Simulation summary

compound  symmetry  system  method  conduction-electron plasma energy [eV]
LiIrB  Fddd  -  r2SCAN, from the optical spectrum  1.96
Mg₂CdZn₃  P6₃/mmc  -  r2SCAN, from the optical spectrum  5.51
Li₂HgBi  Fm3̄m  -  r2SCAN+rVV10, from the optical spectrum  6.60
SrCu2O3  Pmmm  -  r2SCAN, from the optical spectrum  4.29
LiMg₃Pd₄Sb₄  P4̄3m  -  r2SCAN, from the optical spectrum  6.21
RaBaCu₄As₄  C2/m  -  r2SCAN, from the optical spectrum  4.28
LiCa₂CuBi₄  P4̄m2  -  r2SCAN+rVV10, from the optical spectrum  4.71
CaCo₂Ge₂  I4/mmm  wavelength: 633, thickness: 10  PBEsol, from the optical spectrum  3.77
CaMoB₄  P6/mmm  wavelength: 800, thickness: 10  PBEsol, from the optical spectrum  4.58
KBi2Te4  P4/mmm  -  r2SCAN, from the optical spectrum  7.35
CaTeBrF  P2₁/m  -  r2SCAN+rVV10, from the optical spectrum  2.42
CaMg₂Pd  Cmcm  -  r2SCAN, from the optical spectrum  5.38